Calculated properties

r2SCAN+U+rVV10 gives triclinic cesium iron oxide Cs<sub>4</sub>FeO<sub>3</sub> (P-1, #2) a C<sub>V</sub> at 50 K of 92.0 J/(mol K), a C<sub>V</sub> at 100 K of 139.2 J/(mol K), a C<sub>V</sub> at 200 K of 171.2 J/(mol K), a C<sub>V</sub> at 298 K of 183.2 J/(mol K), a C<sub>V</sub> at 600 K of 195.2 J/(mol K) and a C<sub>V</sub> at 1000 K of 197.6 J/(mol K). DFT (r2SCAN) predicts that W4Ni2C (Fd-3m) has a C<sub>V</sub> at 50 K of 39.2 J/(mol K), a C<sub>V</sub> at 100 K of 94.5 J/(mol K), a C<sub>V</sub> at 200 K of 135.8 J/(mol K), a C<sub>V</sub> at 298 K of 151.9 J/(mol K), a C<sub>V</sub> at 600 K of 167.3 J/(mol K) and a C<sub>V</sub> at 1000 K of 172.2 J/(mol K). DFT (r2SCAN) predicts that tetragonal Sr<sub>2</sub>Mn<sub>3</sub>Sb<sub>2</sub>O<sub>2</sub> (I4/mmm, #139) has a C<sub>V</sub> at 50 K of 66.6 J/(mol K), a C<sub>V</sub> at 100 K of 139.5 J/(mol K), a C<sub>V</sub> at 200 K of 193.5 J/(mol K), a C<sub>V</sub> at 298 K of 208.8 J/(mol K), a C<sub>V</sub> at 600 K of 220.5 J/(mol K) and a C<sub>V</sub> at 1000 K of 223.2 J/(mol K). r2SCAN+rVV10 predicts that TmAgTe2 (P-3m1) has a C<sub>V</sub> at 50 K of 59.6 J/(mol K), a C<sub>V</sub> at 100 K of 86.0 J/(mol K), a C<sub>V</sub> at 200 K of 96.0 J/(mol K), a C<sub>V</sub> at 298 K of 98.0 J/(mol K), a C<sub>V</sub> at 600 K of 99.2 J/(mol K) and a C<sub>V</sub> at 1000 K of 99.6 J/(mol K).